First-principles data

Within r²SCAN, PbAgTm (space group P-62m) is found to have an interband ε2 (3 eV) of 19 and an interband ε2 (5 eV) of 7.1.